Simulation summary

formula; symmetry; method; E above hull [meV atom⁻¹]; density [g cm⁻³]
CsCeNb2O7; P4/mmm; r²SCAN+U; 22; 5.51